Compound  Symmetry  Method  Result
InGaAl₃P₅  R3m  GGA-PBEsol  cell volume (hexagonal axes) 639.8 Å³; number of atoms in the cell 30
In₃PBi₂  P3m1  rev-vdW-DF2  cell volume 207.2 Å³; number of atoms in the cell 6
HfPdAu₂  Pmmn  r²SCAN  cell volume (Z = 2) 137.8 Å³
Hf₃Co₂Cu₂Au  Ama2  GGA-PBEsol  cell volume (32 atoms) 494.9 Å³; volume per atom 15.46 Å³
wurtzite-derived MgGeN₂  -  PBE+D3  cell volume 194.6 Å³; number of atoms in the cell 16
AuB₃P₃  Pm  GGA-PBE  cell volume (Z = 1) 116.1 Å³
Fe₂Al  P3̄m1  GGA-PBEsol  cell volume 35.34 Å³; number of formula units Z 1
YCo₂GeN  Cmcm  r²SCAN  cell volume (20 atoms) 266.0 Å³
Sr₂RuCuZn₆  C2/m  PET-OMat-S (machine-learned potential)  cell volume (20 atoms) 426.1 Å³; volume per atom 21.31 Å³
V₂Ru  I4/mmm  HSE12s  cell volume (Z = 2) 77.17 Å³
cotunnite (PbCl₂)  -  r2SCAN+rVV10  cell volume (12 atoms) 313.8 Å³; volume per atom 26.15 Å³
V₃Cr  Fm3̄m  DFT-LDA  cell volume (Z = 4) 193.8 Å³
NaB3O5  P21/c  r²SCAN  cell volume 1189 Å³; number of formula units Z 12
BaCaSiO₄  Pnma  r²SCAN  cell volume (28 atoms) 411.9 Å³
Ba₃Ce₂ThAs₆  C2/m  r2SCAN+rVV10  cell volume 744.7 Å³; number of formula units Z 2; volume per atom 31.03 Å³
ScRu₂GeP  I4mm  TM  cell volume 155.8 Å³; number of formula units Z 2